First-principles data

| Formula | Space group | Functional | Electron count per formula unit in the interstitial region |
|---|---|---|---|
| K<sub>7</sub>Cs<sub>6</sub> | P6<sub>3</sub>/mmc | DFT-r2SCAN | 0.86 |
| WBa<sub>5</sub>N<sub>5</sub> | C2/m | r²SCAN+rVV10 | 0.32 |
| CuZrHf<sub>4</sub> | P4/mmm | DFT-r2SCAN | 0.26 |
| Ba6GaGe2 | Immm | DFT-r2SCAN | 0.34 |